Mg₅In (space group P6̄2m) by DFT (r2SCAN) => field gradient Vzz (In) -0.74 ×10²¹ V/m², field gradient's asymmetry (In) 0.00, quadrupole coupling size (In) 13.7 MHz, highest NQR line (In) 2.29 MHz
BaSm₂Sc₂O₇ (space group P4₂/mnm) by DFT (r2SCAN) => field gradient Vzz (Ba) -11.8 ×10²¹ V/m², field gradient's asymmetry (Ba) 0.54, quadrupole coupling size (Ba) 67.3 MHz, highest NQR line (Ba) 35.2 MHz, field gradient Vzz (Sc) 2.48 ×10²¹ V/m², field gradient's asymmetry (Sc) 0.33
AgNpO₄ (space group P2₁/c) by DFT (r2SCAN) => field gradient Vzz (Ag) 8.76 ×10²¹ V/m², field gradient's asymmetry (Ag) 0.25
Cs₂Cu₂NbTe₄ (space group C222) by r2SCAN+rVV10 => field gradient Vzz (Cs) -5.23 ×10²¹ V/m², field gradient's asymmetry (Cs) 0.08, quadrupole coupling size (Cs) 0.434 MHz, highest NQR line (Cs) 0.093 MHz, field gradient Vzz (Nb) -6.19 ×10²¹ V/m², field gradient's asymmetry (Nb) 0.26
TeSe₅ (space group C2) by r2SCAN+rVV10 => field gradient Vzz (Te) -83.7 ×10²¹ V/m², field gradient's asymmetry (Te) 0.24
Cs3Fe2Br9 (space group P63/mmc) by r2SCAN+U+rVV10 => field gradient Vzz (Fe) 1.71 ×10²¹ V/m², field gradient's asymmetry (Fe) 0.02
Mg₂RhGe₂ (space group P4/mbm) by DFT (r2SCAN) => field gradient Vzz (Mg) -0.26 ×10²¹ V/m², field gradient's asymmetry (Mg) 0.01, quadrupole coupling size (Mg) 1.24 MHz, highest NQR line (Mg) 0.371 MHz, field gradient Vzz (Rh) 6.76 ×10²¹ V/m², field gradient's asymmetry (Rh) 0.00
La2NiSnO6 (space group R-3) by r2SCAN+U => field gradient Vzz (La) 14.7 ×10²¹ V/m², field gradient's asymmetry (La) 0.00, quadrupole coupling size (La) 73.2 MHz, highest NQR line (La) 15.7 MHz, field gradient Vzz (Ni) 0.104 ×10²¹ V/m², field gradient's asymmetry (Ni) 0.27